Q: What does r2SCAN+U give for MoCoAs₂O₆ [I4̄2d]?
A: The cell volume V (Z = 8) is 1214 Å³.

Task: estimate the r²SCAN result for Ni13Sn3Te2 [I4/mmm].
Answer: unit cell volume (36 atoms) 476.3 Å³

Task: estimate the r²SCAN result for RuPt3 [I4/mmm].
Answer: volume of the conventional unit cell (8 atoms) 118.4 Å³

Q: What does r²SCAN give for RhMo [P2₁/m]?
A: The unit cell volume (4 atoms) is 57.93 Å³.